DFT results

- GdRh in Pm-3m: PET-OMat (a learned potential that was trained on PBE), at its own relaxed structure and not DFT's cell volume V 41.66 Å³, number of atoms in the cell 2
- TaNaO$_{3}$ in R-3c: SevenNet-0 (machine-learned potential) volume of the unit cell (hexagonal axes, Z = 6) 367.0 Å³
- Fe$_{2}$CaNaSi$_{4}$O$_{12}$ in P1: r2SCAN+U volume of the unit cell 220.2 Å³, number of atoms in the cell 20
- ScFeCaO$_{4}$ in Pnma: r2SCAN+U unit cell volume (28 atoms) 315.3 Å³, volume per atom 11.26 Å³
- Rh$_{7}$La$_{3}$P$_{2}$ in Cmmm: r²SCAN cell volume V (Z = 2) 432.7 Å³
- MnBiTe$_{2}$I in P3m1: r2SCAN+rVV10 unit cell volume 164.1 Å³, number of formula units Z 1
- orthorhombic PbCsBr$_{3}$: MACE-MPA-0+D3(BJ) (machine-learned potential) cell volume V (20 atoms) 756.9 Å³
- YTi2CoH6 in Amm2: LDA unit cell volume (Z = 2) 163.7 Å³
- ZnAuAgMgCa in C222$_{1}$: MACE-MPA-0 (machine-learned potential) unit-cell volume (Z = 4) 434.8 Å³
- VNb$_{2}$HfN$_{4}$ in P3m1: LDA cell volume (8 atoms) 80.82 Å³
- Cs$_{2}$SiP$_{2}$ in Ibam: MS-PBEl unit cell volume (20 atoms) 714.4 Å³
- Sc$_{4}$Se$_{3}$Te$_{3}$ in R-3m: r2SCAN+D3(BJ) unit cell volume (hexagonal axes) 805.4 Å³, number of formula units Z 3, volume per atom 26.85 Å³